As measured, SrO (Fm-3m) has a bulk modulus of 86.16 GPa (rock salt, single crystal, 298 K, isothermal, ultrasonic pulse). AFQMC, under hydrostatic pressure gives rock salt SrO (structure relaxed at the r²SCAN level) (remark: in a supercell of 8 atoms, carried to the infinite crystal by the RPA) a bulk elastic modulus of 96 GPa.

DFT-r2SCAN gives Hg₂(CN₂)Cl₂ [P2₁/c] a first-neighbor distance r(C–N) of 1.20 Å, a first-neighbor distance r(Hg–N) of 2.06 Å and a first-neighbor distance r(Hg–Cl) of 2.37 Å.

DFT-r2SCAN gives CuScSeS [C2/m] an elastic constant C44 of 32.6 GPa, an elastic constant C55 of 29.8 GPa, an elastic constant C66 of 37.1 GPa, an elastic constant C15 of 13.0 GPa, an elastic constant C25 of -1.5 GPa and an elastic constant C35 of -7.9 GPa.

r2SCAN0 predicts that NaLaTiO₄ [P4/nmm] has a computed maximum bandgap in the neighbourhood of the Fermi energy of 5.454 eV and a computed E_gap (HOMO-LUMO) of 5.454 eV.

LAK predicts that Ni₂Ge [P4/nmm] has an average DOS within approximately ±0.2 eV of the Fermi level of 0.254 states/eV per atom.

DFT-r2SCAN gives SrBeGe [P6₃/mmc] a bulk elastic modulus of 57 GPa.

DFT-r2SCAN gives Fe7Co [Pmmm] a colour parameter L* of 77, an a* of 1, a CIELAB b* of 2 and a chroma in the CIE L*a*b* colour space of 2.

DFT-r2SCAN predicts that YPd₄Zn₂Al [R3̄m] has a colour parameter L* of 81, an a* of 3, a CIELAB b* of 18 and a chroma in the CIE L*a*b* colour space of 19.

DFT-r2SCAN gives Ba₆ON₂F₃ [C2/m] an abs. cross section per particle volume (small sphere in water, 400–700 nm) of 6.0 μm²/μm³ and an abs. cross section per particle volume (small sphere in water, 700–1350 nm) of 18 μm²/μm³.

DFT-r2SCAN gives TmPtIn [P6̄2m] an electric field gradient V_zz at In of 4.70 ×10²¹ V/m², an EFG asymmetry (In) of 0.71, a modulus of the indium nuclear quadrupole coupling e²Qq/h of 87.7 MHz and a maximum indium nuclear quadrupole resonance (NQR) frequency of 14.0 MHz.

DFT-r2SCAN predicts that Hf2ZrBi [P4/mmm] has an absorptive part ε_2 of the interband dielectric function averaged from 800 to 2500 nm of 22.

DFT-r2SCAN gives Mg₂RuIn [Imm2] a ⟨V_Bader⟩(Mg) of 6.0 Å3, a ⟨V_Bader⟩(Ru) of 31.4 Å3 and a ⟨V_Bader⟩(In) of 26.7 Å3.

r2SCAN with HSE06 band edges predicts that Ce on Ba's site in BaSiN2 [Cmce] (in the growth that favours it most) has a defect formation energy with E_F halfway between the VBM and CBM of 0.56 eV.

r2SCAN+U gives CuFe₂H₂As₂O₁₀ [P1̄] an energy separation to the next valence band of the same spin of 0.08 eV.

DFT-PBEsol predicts that MnPd₅ [Cmmm] (remark: doubtful) has an E_MAE (easy axis > 0) of 0.074 meV/atom and a MAE density (easy axis if positive) of 0.824 MJ/m³.

PBEsol with spin–orbit coupling predicts that Sc₃TlB [Pm3̄m] has a ρ(300 K) of 120.0 μΩ·cm.